## MgMnTaO6 in P42nm
r²SCAN+U results
manganese site moment: 2.52 Bohr magnetons
tantalum site moment: 0.03 Bohr magnetons

## (001)-oriented Ba2VSe4 surface in P21/m, top layer Ba, then Se
r²SCAN+rVV10 results
mean of the two principal surface stresses (tension positive): 0.5 N/m